formula & space group & method & result \\
\hline
Mn2CuSn2 & Pmma & r2SCAN meta-GGA & mean Bader basin volume (Mn) 13.0 Å³; mean Bader basin volume (Cu) 15.4 Å³; mean Bader basin volume (Sn) 23.6 Å³ \\
intermetallic La$_6$Al$_2$Sn & No. 71 & r2SCAN meta-GGA & mean Bader basin volume (La) 31.5 Å³; mean Bader basin volume (Al) 31.5 Å³; mean Bader basin volume (Sn) 47.0 Å³ \\
intermetallic Zr$_3$Mo & No. 123 & r2SCAN meta-GGA & mean Bader basin volume (Zr) 19.9 Å³; mean Bader basin volume (Mo) 24.0 Å³ \\
Rb$_2$PbNiF$_6$ (rubidium lead nickel fluoride) & No. 225 & r2SCAN+U & mean Bader basin volume (Rb) 25.6 Å³; mean Bader basin volume (Pb) 20.1 Å³; mean Bader basin volume (Ni) 8.7 Å³; mean Bader basin volume (F) 15.3 Å³ \\
MnUF$_6$·3H$_2$O & No. 15 & r2SCAN+U & mean Bader basin volume (Mn) 10.0 Å³; mean Bader basin volume (U) 15.1 Å³; mean Bader basin volume (O) 17.4 Å³; mean Bader basin volume (H) 1.8 Å³; mean Bader basin volume (F) 14.0 Å³ \\
Ti$_4$IrSb$_2$ (titanium iridium antimonide) & No. 140 & r2SCAN meta-GGA & mean Bader basin volume (Ti) 11.9 Å³; mean Bader basin volume (Ir) 23.0 Å³; mean Bader basin volume (Sb) 33.4 Å³ \\
intermetallic Sc$_4$Au$_5$Zn & No. 123 & r2SCAN meta-GGA & mean Bader basin volume (Sc) 10.8 Å³; mean Bader basin volume (Au) 26.0 Å³; mean Bader basin volume (Zn) 13.1 Å³ \\
Ca$_3$Rh$_2$Ge$_2$ (calcium rhodium germanide) & No. 57 & r2SCAN meta-GGA & mean Bader basin volume (Ca) 14.4 Å³; mean Bader basin volume (Rh) 26.2 Å³; mean Bader basin volume (Ge) 27.3 Å³ \\